Computed values

TiNi2Ga2 intermetallic [Pmmn, No. 59] by DFT (r2SCAN) => energy above hull 65 meV/atom, cohesive energy 4.39 eV/atom, states at Fermi level 0.41 per eV per atom, unenhanced Sommerfeld coefficient 4.85 mJ/(mol K²), density 7.23 g/cm³
CsP2SeO8 [C2/m, No. 12] by DFT (r2SCAN) => energy above hull 96 meV/atom, cohesive energy 4.45 eV/atom, states at Fermi level 0.20 per eV per atom, unenhanced Sommerfeld coefficient 5.5 mJ/(mol K²), density 3.69 g/cm³
lanthanum iron germanide (La2FeGe4) [Amm2, No. 38] by PBEsol+DMFT => electronic heat capacity coefficient γ 32.095 mJ/(mol K²)
rock-salt YbS [Fm-3m, No. 225] by DFT (r2SCAN) => energy above hull 0.0 meV/atom, cohesive energy 4.95 eV/atom, states at Fermi level 0.51 per eV per atom, unenhanced Sommerfeld coefficient 2.40 mJ/(mol K²), density 7.94 g/cm³, formation energy with spin-orbit coupling -2.453 eV/atom; vs experiment: cohesive energy = 199.4 kcal/mol (mass spectrometry), density = 7.38 g/cm³, formation enthalpy = -97.9 kcal/mol (298 K)
Nb4SnB3 [P63/mmc] by DFT (r2SCAN) => energy above hull 91 meV/atom, cohesive energy 6.53 eV/atom, states at Fermi level 0.23 per eV per atom, unenhanced Sommerfeld coefficient 4.24 mJ/(mol K²), density 7.58 g/cm³, formation energy with spin-orbit coupling -0.589 eV/atom
fct PtCo, +0.5% uniaxial strain along [001] by PBEsol+DMFT => electronic heat capacity coefficient γ 36.94 mJ/(mol K²)
copper cobalt selenide (CuCoSe4) [P2_1/c, No. 14] by DFT (r2SCAN) => energy above hull 18 meV/atom, cohesive energy 3.35 eV/atom, states at Fermi level 0.34 per eV per atom, unenhanced Sommerfeld coefficient 4.86 mJ/(mol K²), density 6.77 g/cm³
Y2Hf4In3N3 [C2/c] by DFT (r2SCAN) => energy above hull 60 meV/atom, cohesive energy 5.79 eV/atom, states at Fermi level 0.31 per eV per atom, unenhanced Sommerfeld coefficient 8.8 mJ/(mol K²), density 9.84 g/cm³, formation energy with spin-orbit coupling -1.191 eV/atom
CaNiRu intermetallic [Imma, No. 74] by DFT (r2SCAN) => energy above hull 36 meV/atom, cohesive energy 4.38 eV/atom, states at Fermi level 0.79 per eV per atom, unenhanced Sommerfeld coefficient 5.58 mJ/(mol K²), density 6.69 g/cm³
CrCo5 intermetallic [C2/m, No. 12], (100) surface plane, 3.7 Å film by PBEsol+DMFT => electronic heat capacity coefficient γ 88.62 mJ/(mol K²)
Nb2MoCo [Fm-3m] by PBEsol+DMFT => electronic heat capacity coefficient γ 18.356 mJ/(mol K²)
Nb3AuZn intermetallic [P2_13, No. 198] by DFT (r2SCAN) => energy above hull 50 meV/atom, cohesive energy 4.97 eV/atom, states at Fermi level 0.73 per eV per atom, unenhanced Sommerfeld coefficient 8.60 mJ/(mol K²), density 10.63 g/cm³, formation energy with spin-orbit coupling -0.152 eV/atom
FeIr3 intermetallic [Pmmm, No. 47] by DFT (r2SCAN) => energy above hull 51 meV/atom, cohesive energy 6.57 eV/atom, states at Fermi level 0.87 per eV per atom, unenhanced Sommerfeld coefficient 8.24 mJ/(mol K²), density 19.08 g/cm³, formation energy with spin-orbit coupling -0.069 eV/atom; vs experiment: FeIr3 (chengdeite, Pm-3m): density = 19.3 g/cm³ (X-ray density)
chromium arsenide (Cr5As4) [I4/m, No. 87] by DFT (r2SCAN) => energy above hull 86 meV/atom, cohesive energy 3.49 eV/atom, states at Fermi level 0.40 per eV per atom, unenhanced Sommerfeld coefficient 8.55 mJ/(mol K²), density 6.14 g/cm³
CuNi2Sn [P4/mmm] by PBEsol+DMFT => electronic heat capacity coefficient γ 6.868 mJ/(mol K²)
Li5AlS4 [P21/m] by DFT (r2SCAN) => isochoric heat capacity (50 K) 32 J/(mol K), isochoric heat capacity (100 K) 98 J/(mol K), isochoric heat capacity (200 K) 180 J/(mol K), isochoric heat capacity (298 K) 213 J/(mol K), isochoric heat capacity (600 K) 239 J/(mol K), isochoric heat capacity (1000 K) 246 J/(mol K)